Calculated properties

olivine-type TbNaGeO4 by r2SCAN => cell volume V 390.9 Å³, number of formula units Z 4, volume per atom 13.96 Å³
Tl3ScC3 [P63/mmc] by r2SCAN => cell volume V (Z = 2) 238.8 Å³, volume per atom 17.06 Å³
ZnFe5 [P4/mmm] by PBEsol => cell volume V 67.88 Å³, number of atoms in the cell 6
B2 HfRh by optB88-vdW => cell volume V (2 atoms) 34.93 Å³
MoTiS4 [Cm] by BEEF-vdW => cell volume V 481.2 Å³, number of atoms in the cell 24
InGaN2 [Pna21] by r2SCAN => cell volume V 213.0 Å³, number of atoms in the cell 16
ScBaP2O8 [P-3m1] by r2SCAN => cell volume V 178.9 Å³, number of formula units Z 1
CrTa12O33 [C2] by r2SCAN => cell volume V (92 atoms) 1261 Å³, volume per atom 13.71 Å³
Ga2Ti6C [P-3m1] by r2SCAN => cell volume V (Z = 1) 135.5 Å³
In5Rh2Co8Hf5 [I4/m] by r2SCAN => cell volume V 624.0 Å³, number of atoms in the cell 40
Sn2PbRb2Se4 [C2/m] by HSE06 => cell volume V (Z = 2) 599.5 Å³
V4HgZn3O14 [C2] by r2SCAN => cell volume V 563.9 Å³, number of formula units Z 2
InScCs2Te4 [C2] by mBEEF => cell volume V 762.4 Å³, number of atoms in the cell 16
Al5As2Sb3 [R3m] by vdW-DF-cx => cell volume V (hexagonal axes) 817.0 Å³, number of formula units Z 3
YIn2Sc2N5 [R3m] by PET-OMat-S (machine-learned potential) => cell volume V (hexagonal axes, Z = 3) 382.6 Å³, volume per atom 12.75 Å³
NiPdSi2 [Pmc21] by PBEsol => cell volume V 105.3 Å³, number of atoms in the cell 8